DFT results

Y₆Si₃Te₂S (C2/m) | MACE-MPA-0 (machine-learned potential) | unit-cell volume (Z = 2): 619.2 Å³ | volume per atom: 25.80 Å³
CsCl-type RbI | r2SCAN+rVV10 | unit-cell volume: 83.34 Å³ | number of atoms in the cell: 2
PdIrGe2 (Pmc21) | PBEsol | unit-cell volume: 124.8 Å³ | number of formula units Z: 2 | volume per atom: 15.60 Å³
HfWGa (Imma) | PBEsol | unit-cell volume (12 atoms): 204.4 Å³
NaBiO₂ (C2/c) | r2SCAN+rVV10 | unit-cell volume (Z = 4): 241.9 Å³
B₃AlSb₄ (Pm) | PBEsol | unit-cell volume (8 atoms): 163.2 Å³
Mg(OH)₂·H₂O (Pc) | r2SCAN+rVV10 | unit-cell volume (Z = 2): 119.5 Å³
NiCu₄ (I4/m) | r2SCAN | unit-cell volume (10 atoms): 111.9 Å³
BeZnB (F-43m) | r2SCAN | unit-cell volume: 120.3 Å³ | number of formula units Z: 4
CsK₃Ag₂SbBi (Pm) | PBE | unit-cell volume (Z = 1): 306.8 Å³
TaNiCu (P-6m2) | EAM (force field) | unit-cell volume: 40.01 Å³ | number of formula units Z: 1
TaAu (P4/mmm) | r2SCAN+rVV10 | unit-cell volume: 34.22 Å³ | number of formula units Z: 1
PbZnS2 (P3m1) | optB86b-vdW | unit-cell volume (4 atoms): 104.1 Å³
La2NiB10 (Pbam) | r2SCAN | unit-cell volume: 271.2 Å³ | number of atoms in the cell: 26
LaAlGe (I4₁md) | PBE | unit-cell volume: 283.7 Å³ | number of atoms in the cell: 12
Mg₂SnGeN₄ (Pmn2₁) | r2SCAN | unit-cell volume: 203.8 Å³ | number of atoms in the cell: 16
HfZrW₂S₈ (C2/m) | PBE | unit-cell volume: 491.3 Å³ | number of atoms in the cell: 24
In₂BiS (R3̄m) | OFR2 (remark: doubtful: it relaxed to a cell whose proportions differ from the given one's by over 8%) | unit-cell volume (hexagonal axes): 309.8 Å³ | number of formula units Z: 3
rock-salt PbSe (Fm-3m) | GFN1-xTB (tight binding) | unit-cell volume (8 atoms): 207.8 Å³
Ba₂NbSnO₆ (P4/mmm) | PBEsol | unit-cell volume (10 atoms): 145.6 Å³ | volume per atom: 14.56 Å³
epsilon-TaN (P6̄2m) | SevenNet-l3i5 (machine-learned potential) | unit-cell volume: 69.44 Å³ | number of formula units Z: 3 | volume per atom: 11.57 Å³
CSi₂O₆ (C222) | SevenNet-l3i5 (machine-learned potential) | unit-cell volume (Z = 2): 212.9 Å³
ScRu₄Sn₃ (I4/mmm) | PBEsol | unit-cell volume (16 atoms): 256.2 Å³
LuNbO3 (Pbcm) | r2SCAN+rVV10 | unit-cell volume (40 atoms): 482.8 Å³
Li₆PO₅I (F4̄3m) | r2SCAN | unit-cell volume (Z = 4): 590.5 Å³
C15 HfV2 (Fd-3m) | PBEsol | unit-cell volume: 376.3 Å³ | number of formula units Z: 8 | volume per atom: 15.68 Å³
YNi4Au3O12 (Im-3) | r2SCAN+U | unit-cell volume: 407.6 Å³ | number of atoms in the cell: 40
MgZn₁₇P₄Se₄S₈ (P4̄2m) | r2SCAN+rVV10 | unit-cell volume: 670.1 Å³ | number of formula units Z: 1 | volume per atom: 19.71 Å³
ZnNi2O4 (Fd-3m) | PET-OMat-S (machine-learned potential) | unit-cell volume (56 atoms): 578.8 Å³
NdZn₂Si₂ (I4/mmm) | r2SCAN | unit-cell volume: 180.8 Å³ | number of formula units Z: 2
MgFeGaO₄ (Imma) | r2SCAN | unit-cell volume: 296.2 Å³ | number of formula units Z: 4
HfTiIr6 (Fm-3m) | optB88-vdW | unit-cell volume: 482.0 Å³ | number of formula units Z: 4